Computed values

Crystal & Symmetry & Theory & Result \\
\hline
NbN & P63mc & GGA-PBEsol & cell volume 51.43 Å³; number of formula units Z 2 \\
Au₂Nb & P6/mmm & r2SCAN-L & conventional cell volume 52.71 Å³; number of atoms in the cell 3 \\
V₂CuO₆ & P1̄ & r2SCANh & unit cell volume 110.3 Å³; number of atoms in the cell 9 \\
4H-SnS₂ & - & r2SCAN+rVV10 & volume of the unit cell 138.6 Å³; number of atoms in the cell 6 \\
PbTiSe3 & P4mm & HSE & unit cell volume (Z = 1) 143.1 Å³ \\
ZrCu4In & F-43m & r²SCAN & cell volume V (Z = 4) 349.2 Å³ \\
HfSrBr₆ & C2/m & r2SCAN+rVV10 & conventional cell volume 536.6 Å³; number of formula units Z 2; volume per atom 33.54 Å³ \\
rock-salt CdS & - & GGA-PBE & unit cell volume (8 atoms) 165.4 Å³ \\
UCs₂As₂O₉ & Pmmn & r²SCAN & unit-cell volume 1086 Å³; number of atoms in the cell 56; volume per atom 19.39 Å³ \\
MnLuF₇ & P2₁/m & r2SCAN+U & volume of the conventional unit cell 238.3 Å³; number of atoms in the cell 18; volume per atom 13.24 Å³ \\
3R-Ta₂CS₂ & - & r2SCAN+D4 & conventional cell volume (hexagonal axes) 241.9 Å³; number of formula units Z 3 \\
PbZrCaO₅ & P1̄ & r²SCAN & unit-cell volume 226.6 Å³; number of atoms in the cell 16; volume per atom 14.16 Å³ \\
Nb₂FeLaO₇Br & P4/mmm & PET-OMat-S (machine-learned potential) & unit cell volume (Z = 1) 188.9 Å³; volume per atom 15.74 Å³ \\
Ti₃Mn₂S₈ & C2/m & r²SCAN & cell volume (Z = 2) 495.3 Å³; volume per atom 19.05 Å³ \\
PdRhSr₂N & P4/mmm & r²SCAN & volume of the unit cell (Z = 1) 108.0 Å³ \\
MoSrS₃ & Pm3̄m & GGA-PBEsol & volume of the conventional unit cell 104.2 Å³; number of atoms in the cell 5 \\